{"formula": "Hg5ZnSe3Te3", "sg": "P3m1", "xc": "DFT-PBEsol", "unit-cell volume (Z = 1) [Å³]": 368.0}
{"formula": "yttrium osmium germanide (YOsGe₃)", "sg": "I4mm", "xc": "optB88-vdW+U", "unit-cell volume (10 atoms) [Å³]": 198.4}
{"formula": "chromium tungsten nitride (CrW₃N₆)", "sg": "C2/m", "xc": "DFT (r2SCAN)", "unit-cell volume (40 atoms) [Å³]": 392.0}
{"formula": "TaMn₅Al₄ intermetallic", "sg": "P4/mmm", "xc": "MACE-MPA-0 (machine-learned potential)", "unit-cell volume [Å³]": 133.9, "number of atoms in the cell": 10}
{"formula": "PdPt3Ni6", "sg": "Pm", "xc": "DFT-PBEsol", "unit-cell volume (Z = 1) [Å³]": 123.8}
{"formula": "zinc-blende MgS", "xc": "DFT (r2SCAN)", "unit-cell volume (8 atoms) [Å³]": 181.6}
{"formula": "V2SeS3", "sg": "C2/m", "xc": "r2SCAN+rVV10", "unit-cell volume [Å³]": 453.6, "number of formula units Z": 4}
{"formula": "cesium tantalum niobium sulfide (Cs₂TaNbS₆)", "sg": "Fm3̄m", "xc": "PET-OMAD-S (machine-learned potential)", "unit-cell volume [Å³]": 918.6, "number of formula units Z": 4, "volume per atom [Å³]": 22.96}
{"formula": "SrSiTeO6", "sg": "P-6c2", "xc": "mBEEF", "unit-cell volume [Å³]": 233.0, "number of atoms in the cell": 18}
{"formula": "CeYGa₃ intermetallic", "sg": "Cmcm", "xc": "DFT (r2SCAN)", "unit-cell volume [Å³]": 466.6, "number of atoms in the cell": 20}
{"formula": "TiW₇ intermetallic", "sg": "R3̄m", "xc": "optB86b-vdW", "unit-cell volume (hexagonal axes) [Å³]": 379.0, "number of formula units Z": 3}
{"formula": "NaCuSe", "sg": "P4/nmm", "xc": "PET-OMat-S (machine-learned potential)", "unit-cell volume (6 atoms) [Å³]": 114.9}
{"formula": "yttrium manganese aluminum germanide (Y₃MnAl₃Ge₂)", "sg": "P6̄2m", "xc": "DFT (LDA)", "unit-cell volume [Å³]": 166.4, "number of atoms in the cell": 9}
{"formula": "tungsten cobalt germanide (WCo₆Ge)", "sg": "Fm3̄m", "xc": "DFT (r2SCAN)", "unit-cell volume (32 atoms) [Å³]": 363.8}
{"formula": "barium scandium arsenide (BaScAs)", "sg": "P4/nmm", "xc": "hybrid DFT (HSE06)", "unit-cell volume (Z = 2) [Å³]": 201.8, "volume per atom [Å³]": 33.63}
{"formula": "B2 HfRh", "xc": "BLYP", "unit-cell volume [Å³]": 36.44, "number of formula units Z": 1}